Calculated properties

Crystal, Space group, Method, Remark, Magnetic moment [Bohr magnetons per atom]
B19 Ti2NiCu, No. 25, DFT-r2SCAN, the magnetic order is undecided, 0.00
ThTe3, Cmcm, rev-vdW-DF2, -, 0.00
Ba2Si6P6S5, C2, r²SCAN+rVV10, -, 0.00
SrRh2Ga2, I4/mmm, DFT-PBE, -, 0.00
TiPO3F3, No. 146, r²SCAN+rVV10, -, 0.00
HgO, Pm-3m, r²SCAN+rVV10, -, 0.00
CuGaCl4, P-42c, optB86b-vdW, -, 0.00
Na2(BF4)F, I41/amd, r²SCAN+rVV10, -, 0.00
SnS2O6F2, No. 14, r²SCAN+rVV10, -, 0.00
IrAs, Pnma, r²SCAN+rVV10, -, 0.00
Tl2Hg5Te6, No. 15, DFT-r2SCAN, -, 0.00
Rh2FeGa, No. 225, DFT-r2SCAN, -, 1.12
Cs2NaPdCl6, No. 139, r²SCAN+rVV10, -, 0.00
alumina (Al2O3), No. 43, r²SCAN+D4, -, 0.00
dititanium nitride (Ti2N), No. 164, DFT-r2SCAN, -, 0.15
K3Pd4Bi4, No. 6, r²SCAN+rVV10, -, 0.00